Q: What does DFT (r2SCAN) give for Ag2In2Ga (C2/m)?
A: The enthalpy of formation is 0.05 eV atom⁻¹.

Task: estimate the DFT (r2SCAN) result for La2RhPtGe4 (Amm2).
Answer: electronic density of states N(EF) with SO coupling 0.43 per eV per atom